Formula	Space group	Theory	Elastic stiffness constant C11 [GPa]	Elastic stiffness constant C12 [GPa]	Elastic stiffness constant C13 [GPa]	Elastic stiffness constant C33 [GPa]	Elastic stiffness constant C44 [GPa]	Elastic stiffness constant C66 [GPa]
SrMg2GaGe	I4mm	r2SCAN	93.4	26.4	24.3	103	47.5	36.0